First-principles data

[PBE] CsNbTeO6 (space group Imma): unit cell volume (Z = 4) = 570.6 Å³
[PBE] L10 MgIn: unit cell volume = 47.06 Å³, number of atoms in the cell = 2, volume per atom = 23.53 Å³
[PBEsol] WHfC2 (space group P-6m2): unit cell volume = 45.43 Å³, number of formula units Z = 1
[rVV10] HfTeHI (space group R3m): unit cell volume (hexagonal axes, 12 atoms) = 279.2 Å³
[r2SCAN+SOC] Zn3Al (space group Pm-3m): unit cell volume = 59.40 Å³, number of formula units Z = 1
[HSE06] GaB2As3 (space group Imm2): unit cell volume (Z = 2) = 195.0 Å³
[r2SCAN+rVV10] InCrO4Cl (space group P4/n): unit cell volume = 230.0 Å³, number of formula units Z = 2, volume per atom = 16.43 Å³
[MS-B86bl] Au3Sn (space group Pmmn): unit cell volume (Z = 2) = 149.1 Å³, volume per atom = 18.64 Å³
[PBEsol] Y3Co7Ni2 (space group R-3m): unit cell volume (hexagonal axes) = 496.9 Å³, number of atoms in the cell = 36
[WC] KIrS2 (space group P-3m1): unit cell volume = 79.95 Å³, number of formula units Z = 1, volume per atom = 19.99 Å³
[PBEsol] Ca3CoO6 (space group C2/m): unit cell volume (Z = 2) = 239.2 Å³, volume per atom = 11.96 Å³
[LDA] KCo2P2 (space group I4/mmm): unit cell volume = 164.3 Å³, number of atoms in the cell = 10, volume per atom = 16.43 Å³
[r²SCAN] ordered Cd0.5Hg0.5S (space group R3m): unit cell volume (hexagonal axes, 12 atoms) = 308.5 Å³
[PBE] Sr2ScTaO6 (space group I4/m): unit cell volume (Z = 2) = 267.6 Å³, volume per atom = 13.38 Å³
[r²SCAN] BaThV2O8 (space group I-4m2): unit cell volume = 377.3 Å³, number of formula units Z = 2
[r2SCAN+D3(BJ)] Ga2Al2SnO8 (space group C2/m): unit cell volume = 287.1 Å³, number of atoms in the cell = 26
[r2SCAN+U] FeWO4 (space group Cmmm): unit cell volume (Z = 2) = 131.4 Å³
[r²SCAN] ZrIr3B (space group Pm-3m): unit cell volume = 71.45 Å³, number of formula units Z = 1
[r²SCAN] MgScAlO4 (space group R3m): unit cell volume (hexagonal axes) = 225.8 Å³, number of atoms in the cell = 21
[PBEsol] hexagonal YPdAl (space group P-62m): unit cell volume (Z = 3) = 174.2 Å³
[r2SCAN+rVV10] NaTaTe2 (space group P21/m): unit cell volume = 199.3 Å³, number of atoms in the cell = 8
[PBEsol] Ba4Au2AsP (space group P2/m): unit cell volume = 282.6 Å³, number of atoms in the cell = 8, volume per atom = 35.32 Å³
[LDA] ZrCoP (space group F-43m): unit cell volume = 175.1 Å³, number of formula units Z = 4
[HSEsol] cubic Laves phase ScCo2: unit cell volume (24 atoms) = 340.8 Å³
[r²SCAN] Sr2MgIn7 (space group P-4m2): unit cell volume = 284.9 Å³, number of atoms in the cell = 10
[r²SCAN] Ba2Sr3Ca (space group Amm2): unit cell volume = 687.5 Å³, number of atoms in the cell = 12, volume per atom = 57.29 Å³
[r2SCAN+rVV10] BaCdSbF (space group P4/nmm): unit cell volume (8 atoms) = 204.0 Å³, volume per atom = 25.50 Å³
[r²SCAN] GaSbO4 (space group I41md): unit cell volume = 259.2 Å³, number of atoms in the cell = 24
[r²SCAN] Ta3Nb4VN8 (space group Cm): unit cell volume = 338.2 Å³, number of atoms in the cell = 32
[r²SCAN] W3Nb (space group Cmcm): unit cell volume (Z = 4) = 261.4 Å³, volume per atom = 16.34 Å³
[r²SCAN] LiPmF4 (space group I41/a): unit cell volume = 306.2 Å³, number of atoms in the cell = 24
[rev-vdW-DF2] LuCl3 (space group Pmmn): unit cell volume (8 atoms) = 210.3 Å³